r2SCAN meta-GGA run on Ag2MgP2S6 [No. 15] finished: C44 = 4.8 GPa, C55 = 5.7 GPa, C66 = 32.0 GPa, C15 = -0.4 GPa, C25 = 0.0 GPa, C35 = 0.8 GPa
r2SCAN meta-GGA run on K(HF)(H2PO4) [No. 14] finished: C11 = 23.5 GPa, C12 = 13.1 GPa, C13 = 10.3 GPa, C22 = 49.4 GPa, C23 = 4.5 GPa, C33 = 57.1 GPa
r2SCAN meta-GGA run on Dy2OS2 [Pnma] finished: C11 = 126 GPa, C12 = 43.7 GPa, C13 = 55.4 GPa, C22 = 179 GPa, C23 = 55.6 GPa, C33 = 177 GPa
r2SCAN+rVV10 run on C36H34CoN2O6 [No. 2] finished: C11 = 18.5 GPa, C12 = 10.6 GPa, C13 = 9.7 GPa, C22 = 19.5 GPa, C23 = 11.5 GPa, C33 = 51.3 GPa
r2SCAN+rVV10 run on (C2H6OS)(CH2Cl2) [No. 2] finished: C24 = -2.9 GPa, C25 = -0.7 GPa, C26 = -3.0 GPa, C34 = -1.6 GPa, C35 = 0.8 GPa, C36 = 0.7 GPa
r2SCAN meta-GGA run on GdSi [No. 62] finished: C44 = 58.5 GPa, C55 = 59.6 GPa, C66 = 91.2 GPa
r2SCAN meta-GGA run on BaZn3Ge2 [No. 12] finished: C46 = 2.6 GPa
r2SCAN meta-GGA run on Y3Pt4In2 [C2/m] finished: C11 = 124 GPa, C12 = 97.5 GPa, C13 = 77.2 GPa, C22 = 172 GPa, C23 = 114 GPa, C33 = 144 GPa
r2SCAN meta-GGA run on Ni5InAl4 [No. 123] finished: C11 = 216 GPa, C12 = 141 GPa, C13 = 142 GPa, C33 = 215 GPa, C44 = 108 GPa, C66 = 115 GPa
r2SCAN meta-GGA run on RbPO3 [No. 14] finished: C44 = 21.8 GPa, C55 = 15.0 GPa, C66 = 14.1 GPa, C15 = 1.4 GPa, C25 = 7.4 GPa, C35 = 2.8 GPa
r2SCAN+rVV10 run on Ag2PSe5 [No. 1] finished: C45 = -0.7 GPa, C46 = -1.1 GPa, C56 = -1.5 GPa
r2SCAN+rVV10 run on Ba8Rh3Au [No. 166] finished: C11 = 32.0 GPa, C12 = 12.6 GPa, C13 = 9.0 GPa, C33 = 11.3 GPa, C44 = 5.1 GPa, C14 = 1.5 GPa